| Crystal | Symmetry | Case | Functional | Remark | Result |
|---|---|---|---|---|---|
| Fe2P-type Pt2Ge | - | neutral V_{Pt}, Wyckoff 3f, x = 0.38, y = 0, z = 0, platinum-rich growth conditions | r2SCAN | Another defect let the crystal relax to a form that is 11 meV per atom lower, so the crystal is unstable at 0 K, and these numbers are for the undistorted form | E_form 0.18 eV |
| RuMoVTa | P4mm | - | HSEsol | - | lowest q = 0 optical phonon frequency ν_opt (minus sign if imaginary) 138.4 cm-1 |
| TiCo3Ga2 | P-3m1 | - | r2SCAN | - | average Bader volume of Ti 9.1 Å³; average Bader volume of Co 12.9 Å³; average Bader volume of Ga 12.3 Å³ |
| Pt(111) coating on ScN(001) (rock salt structure) | - | - | r2SCAN+rVV10 | this method failed its lab check | interfacial work of separation 2.13 J m-2; adhesion energy Wad (capped at twice the metal's surface energy) 2.13 J m-2; contact angle (CA) 89 ° |
| TiTaV4 | F-43m | - | r2SCAN | - | volume 14.8 A^3/atom |
| HfMg2O4 | Fd-3m | - | r2SCAN | - | electron density-of-states effective mass 0.40 mₑ; Nc at 300 K 6.4e+18 per cm³; energy offset of the second conduction band from the first 1.36 eV; mh* 2.2 mₑ; density-of-states mass md* for holes 8.4 mₑ; hole effective density of states (Nv) at 300 K 6.1e+20 per cm³ |
| Co(0001) coating on In2O3(01−12) (corundum structure) | - | - | r2SCAN+rVV10 | this method failed a lab check: a work of adhesion's change between two substrates | interfacial work of separation 2.04 J m-2; adhesion energy Wad (capped at twice the metal's surface energy) 2.04 J m-2; contact angle (CA) 102 ° |
| junction between AlAs0.0625P0.4375Sb0.5 and InP on a (001) InP substrate | - | - | HSE06 + SOC | - | hole barrier from AlAs0.0625P0.4375Sb0.5 into InP 0.351 eV; calculated Eg(AlAs0.0625P0.4375Sb0.5) 1.402 eV; calculated Eg(InP) 1.384 eV |
| CuLaCa | Cmcm | - | r2SCAN | metallic, and in good metals electrons carry most of the heat | Pugh ratio (K/G) 2.63; longitudinal elastic wave velocity (vl) 3.05 km/s; shear wave velocity 1.53 km/s; mean sound velocity vm 1.72 km/s; ΘD 163 K; κ_min 0.34 W m-1 K-1 |
| Sn2Au2Pd | C2/c | - | r2SCAN | - | real part of the dielectric function at 633 nm -14; ε2 at 633 nm 25 |
| NiW3P6O24 | P1 | - | r2SCAN+U and HSE06 | - | static εr 10.1 |
| ZnNiSb2 | P-3m1 | - | r2SCAN | - | electric field gradient Vzz at Ni -1.30 ×10²¹ V/m²; EFG asymmetry parameter η at the Ni site 0.00; modulus of the nickel nuclear quadrupole coupling e²Qq/h 5.09 MHz; highest zero-field quadrupole resonance frequency of the Ni nuclei 2.55 MHz; electric field gradient Vzz at Zn -5.13 ×10²¹ V/m²; EFG asymmetry parameter η at the Zn site 0.00 |